At the r2SCAN meta-GGA level, NiPt₅Ag₂ (I4/mmm) shows a (ρλ)_max (worst transport axis) of 23.2 ×10⁻¹⁶ Ω m² and a degree of transport spin polarisation of 8 %.
At the r2SCAN meta-GGA level, Mn₄Ni₅Si₃ (Amm2) shows a (ρλ)_max (worst transport axis) of 31.9 ×10⁻¹⁶ Ω m².
At the r2SCAN meta-GGA level, Zr5Fe4Zn (P4/mmm) shows a (ρλ)_max (worst transport axis) of 45.0 ×10⁻¹⁶ Ω m².
According to r²SCAN+rVV10, Cs₃Sb₂ (C2/c) has a (ρλ)_max (worst transport axis) of 221 ×10⁻¹⁶ Ω m² and a degree of transport spin polarisation of -100 %.
According to r2SCAN meta-GGA, Zr₃Pd₇Si₄ (C2/m) has a (ρλ)_max (worst transport axis) of 29.3 ×10⁻¹⁶ Ω m².
At the r2SCAN meta-GGA level, ThRuGa₂ (P2₁/m) shows a (ρλ)_max (worst transport axis) of 33.9 ×10⁻¹⁶ Ω m².
At the r2SCAN meta-GGA level, TiPd₃Pt₄ (I4/mmm) shows a (ρλ)_max (worst transport axis) of 20.0 ×10⁻¹⁶ Ω m².
According to r2SCAN meta-GGA, Mg₂Pt₃Zn₄ (C2/m) has a (ρλ)_max (worst transport axis) of 13.4 ×10⁻¹⁶ Ω m².
At the r2SCAN meta-GGA level, Ca₂Mg₄Zn (R3̄m) shows a (ρλ)_max (worst transport axis) of 19.4 ×10⁻¹⁶ Ω m².
At the r2SCAN meta-GGA level, Y₆Ru₅Au (Immm) shows a (ρλ)_max (worst transport axis) of 12.6 ×10⁻¹⁶ Ω m².
According to r2SCAN meta-GGA, Mn₅B₆ (Cmmm) has a (ρλ)_max (worst transport axis) of 26.5 ×10⁻¹⁶ Ω m² and a degree of transport spin polarisation of 40 %.
According to r2SCAN meta-GGA, Y₃HfFe₈ (R3m) has a (ρλ)_max (worst transport axis) of 24.5 ×10⁻¹⁶ Ω m² and a degree of transport spin polarisation of 63 %.
At the r2SCAN meta-GGA level, V₁₂Rh₃Ir (Pmmm) shows a (ρλ)_max (worst transport axis) of 16.4 ×10⁻¹⁶ Ω m².
According to r2SCAN meta-GGA, La₂Pt₃ (Cmce) has a (ρλ)_max (worst transport axis) of 43.0 ×10⁻¹⁶ Ω m².
According to r²SCAN+rVV10, Sn₃P₄ (R3̄m) has a (ρλ)_max (worst transport axis) of 45.2 ×10⁻¹⁶ Ω m².
At the r2SCAN meta-GGA level, PaZr4S8 (R-3m) shows a (ρλ)_max (worst transport axis) of 234 ×10⁻¹⁶ Ω m² and a degree of transport spin polarisation of -50 %.
According to r2SCAN meta-GGA, La11Ni4Al9 (Cmmm) has a (ρλ)_max (worst transport axis) of 59.5 ×10⁻¹⁶ Ω m².
According to r2SCAN meta-GGA, Ca₃Zn₃In (C2/m) has a (ρλ)_max (worst transport axis) of 29.5 ×10⁻¹⁶ Ω m².
According to r2SCAN meta-GGA, Mn₂Fe₂IrPtAl₂ (P4̄m2) has a (ρλ)_max (worst transport axis) of 36.5 ×10⁻¹⁶ Ω m² and a degree of transport spin polarisation of 13 %.
According to r2SCAN meta-GGA, Mg₆Cu₆Zn (P6/mmm) has a (ρλ)_max (worst transport axis) of 11.7 ×10⁻¹⁶ Ω m².
According to r2SCAN meta-GGA, Mg3HfRh4 (P4/mmm) has a (ρλ)_max (worst transport axis) of 13.5 ×10⁻¹⁶ Ω m².
At the r2SCAN meta-GGA level, Mg₂Ti₃VS₈ (Cm) shows a (ρλ)_max (worst transport axis) of 367 ×10⁻¹⁶ Ω m² and a degree of transport spin polarisation of 100 %.
According to r2SCAN meta-GGA, Sc₆SnGe₂S₃ (C2/m) has a (ρλ)_max (worst transport axis) of 53.9 ×10⁻¹⁶ Ω m².
At the r2SCAN meta-GGA level, Zr₅Al₃ (I4/mcm) shows a (ρλ)_max (worst transport axis) of 40.5 ×10⁻¹⁶ Ω m² and a degree of transport spin polarisation of 14 %.